According to r2SCAN, an Er₃Si₅ contact to Si(110), with segregated Au has a specific interface energy γ_i of 0.22 J/m^2.
At the r2SCAN level, a LaH₂ contact to 4H-SiC(0001̄) shows a specific interface energy γ_i of 1.85 J/m^2.
At the r2SCAN level, a Hf₄CuSi₄ contact to BeTe(001) shows a specific interface energy γ_i of 1.14 J/m^2.
At the r2SCAN level, a Ru₂Si contact to Si(100), with segregated Mg shows a specific interface energy γ_i of -0.25 J/m^2.
At the r2SCAN level, a V₂H contact to ZnO(101̄0) shows a specific interface energy γ_i of -0.07 J/m^2.
At the r2SCAN level, a Ca₂In contact to 6H-SiC(0001̄) shows a specific interface energy γ_i of 1.35 J/m^2.
At the r2SCAN level, In on GaSb(001) shows a specific interface energy γ_i of 0.28 J/m^2.
At the r2SCAN level, an Y₃Si₅ contact to GaSb(110) shows a specific interface energy γ_i of -0.13 J/m^2.
At the r2SCAN level, a NbIr₃ contact to GaN(101̄0) shows a specific interface energy γ_i of 2.47 J/m^2.
At the r2SCAN level, a LaRh₂ contact to GaN(0001) shows a specific interface energy γ_i of 0.83 J/m^2.
According to r2SCAN, a Li contact to AlP(001) has a specific interface energy γ_i of -1.59 J/m^2.
According to r2SCAN, ScPd2Ga on InAlAs2(110) has a specific interface energy γ_i of 0.61 J/m^2.
At the r2SCAN level, a Ti₃Rh₅ contact to AlAs(110) shows a specific interface energy γ_i of 0.80 J/m^2.
According to r2SCAN, ScGa on β-Ga2O3(001) has a specific interface energy γ_i of -1.98 J/m^2.
At the r2SCAN level, a CoSi contact to O-terminated diamond(100) shows a specific interface energy γ_i of -0.70 J/m^2.
At the r2SCAN level, a RhTe contact to β-Ga₂O₃(001) shows a specific interface energy γ_i of 1.65 J/m^2.